First-principles data

ZrTi2Co (#63) was studied in r2SCAN, where its principal component of the electric field gradient at the zirconium site equals -7.02 ×10²¹ V/m², its electric field gradient asymmetry η at the zirconium nucleus equals 0.65, its absolute value of the nuclear quadrupole coupling constant of zirconium equals 29.9 MHz, its highest pure quadrupole resonance frequency of zirconium equals 8.38 MHz, its principal component of the electric field gradient at the titanium site equals 3.42 ×10²¹ V/m² and its electric field gradient asymmetry η at the titanium nucleus equals 0.30.